First-principles data

* LaMgB [Cmcm]: DFT (r2SCAN) colour CIELAB (L*) 82, colour CIELAB (a*) -1, colour CIELAB (b*) 6, colour CIELAB (C*) 6